Computed values

r²SCAN+rVV10 gives hexagonal K₆Na₃AlSb₄ [P6₃/mmc] an E_above_hull of 0.0 meV per atom, a cohesive energy of 2.31 eV atom⁻¹, a volumetric mass density of 2.93 g/cm³ and a formation energy with SOC of -0.601 eV atom⁻¹.
r²SCAN predicts that Ca2AuZn2 [C2/m] has an interband ε2 at 0.5 eV of 106, an interband ε2 at 0.75 eV of 60, an interband ε2 at 1 eV of 33, an interband ε2 at 1.25 eV of 20, an interband ε2 at 1.5 eV of 16 and an interband ε2 at 2 eV of 11.
r²SCAN with HSE06 band edges gives N vacancy in SrMg3SiN4 [I41/a] (site 16f at 0.05 0.08 0.2) (remark: further charges may be stable) an emission FWHM at 300 K for electron capture in charge state +2 of 0.60 eV.
r²SCAN+rVV10 predicts that tetragonal Ba₅SbP₂ [I4/mcm] has a C11 of 59.9 GPa, a C12 of 20.0 GPa, a C13 of 16.0 GPa, a C33 of 47.6 GPa, a C44 of 17.7 GPa and a C66 of 24.1 GPa.
r²SCAN gives cubic La₇Bi [Fm3̄m] an interband ε2 at 0.5 eV of 171, an interband ε2 at 0.75 eV of 102, an interband ε2 at 1 eV of 60, an interband ε2 at 1.25 eV of 33, an interband ε2 at 1.5 eV of 25 and an interband ε2 at 2 eV of 18.
r²SCAN with HSE06 band edges predicts that a zinc vacancy (V_Zn) in trigonal MgZn₄S₅ [P3m1] (Wyckoff position 1b at (1/3, 2/3, 0.7)) has a charge-state transition level (−/2−) referenced to the VBM of 1.43 eV and a charge-state transition level (−/2−) under the CBM of 2.02 eV.
r²SCAN predicts that CaAu2Si [Cmcm] has an unscreened free-electron (Drude) plasma energy of 3.84 eV, a smallest eigenvalue of the unscreened plasma frequency tensor of 3.61 eV, a ħω of the lowest plasmon of 12.70 eV, a fraction of incident sunlight absorbed by an opaque specimen of 46 %, a light transmittance τv of a 10 nm layer of 31 % and a width of the photon-energy range with hyperbolic dispersion of 0.00 eV.
HSE06 gives W on Zr's site in amorphous ZrSiO4 (remark: this method failed its lab check; a learned potential made the glass) a CTL standard deviation across sites, (+2/+1), relative to E_VBM of 0.43 eV, a CTL standard deviation across sites, (+1/0), relative to E_VBM of 0.23 eV and a CTL standard deviation across sites, (0/-1), relative to E_VBM of 0.38 eV.
r²SCAN gives tetragonal Be₅Te₃Se₂ [I4̄m2] a basal-plane hole effective mass of 0.36 m0 and a hole effective mass along the c axis of 0.74 m0.
r²SCAN+U+rVV10 predicts that monoclinic Cs₂Mn₃Br₈ [C2/m] has a dNN(Mn–Br) of 2.66 angstrom and a dNN(Cs–Br) of 3.49 angstrom.
HSE06 predicts that Al on Si's site next to interstitial C in diamond cubic Si [Fd-3m] (remark: Al_Si–C_i(+1) can rearrange into a lower defect; Al_Si–C_i can rearrange into a lower defect) has a pairing energy for Fermi level at the valence band maximum (positive = bound) of 1.36 eV.
r²SCAN predicts that tetragonal Ni₄BPb [P4/mmm] has a density of electronic states g(E) within roughly 0.2 eV on either side of the Fermi level of 0.586 states/eV per atom, a Voigt–Reuss–Hill shear modulus of 47.16 GPa, a VRH-averaged elastic modulus E of 128.5 GPa, an elastic constant C11 of 212.8 GPa, an elastic constant C12 of 174.4 GPa and an elastic constant C13 of 95.69 GPa.
r²SCAN+rVV10 predicts that a neutral Sr vacancy (site 2 of 2) in Sr3VN3 [Cmcm] (28-atom cell) has a calculated maximum gap around the Fermi energy of 0.287 eV and a calculated ε(lowest unoccupied) − ε(highest occupied) of 0.166 eV.
HSE06 gives SrAl2Ge2O8 [C2/c] a calculated energy band gap of 5.77 eV.
r²SCAN+U gives triclinic sodium manganese pyrophosphate (Na₂MnP₂O₇) [P1̄] a principal EFG component Vzz at the Mn site of -1.63 ×10²¹ V/m², an electric field gradient asymmetry η at the manganese nucleus of 0.94, a Mn NQCC (absolute value) of 13.0 MHz and a highest Mn NQR frequency of 3.48 MHz.
r²SCAN predicts that tetragonal La₂FeZnN [P4/mmm] has a dNN(Fe–N) of 1.84 angstrom, a dNN(La–N) of 2.66 angstrom and a dNN(La–Zn) of 3.23 angstrom.
r²SCAN predicts that Ni8RuTe8 [Fm-3m] has a C11 of 168 GPa, a C12 of 62.2 GPa and a C44 of 42.0 GPa.
r²SCAN gives Y8AuSe4S3 [R-3m] a formation energy from the elements of -1.98 eV atom⁻¹.
r²SCAN predicts that hexagonal AcAgHg [P6̄m2] has a plasma frequency of 4.64 eV, a square root of the mean-square Fermi velocity of 6.48 ×10⁵ m/s, a ρλ of 16.2 ×10⁻¹⁶ Ω m², a ħω_p,min of 3.68 eV, a maximum plasma frequency of 5.06 eV and a best-axis ρλ of 14.2 ×10⁻¹⁶ Ω m².
r²SCAN+rVV10 predicts that hexagonal NbN(101̄0)/rhombohedral RbNdSe₂(101̄4) has a minimum interfacial distance of 2.95 angstrom and an interface dipole potential of 0.948 eV.
r²SCAN gives tetragonal Ba₂Zn₅Al₃ [P4̄m2] a width of the photon-energy range with hyperbolic dispersion of 0.00 eV and a mean imaginary part of the interband dielectric function from 800 to 2500 nm of 33.
AM05 predicts that a neutral Ti vacancy (site 3 of 3) in Ti3GaC [Cmmm] (30-atom cell, from the pure elements) (remark: doubtful: it includes the strain energy of another functional's geometry) has a defect formation energy of 3.39 eV.
r²SCAN+U predicts that trigonal CeNiNpO₆ [P3̄1c] has a spontaneous magnetization of 0.097 T.
r²SCAN predicts that hexagonal Y₃Rh₂Cd₃ [P6̄2m] has a bulk modulus K of 81 GPa.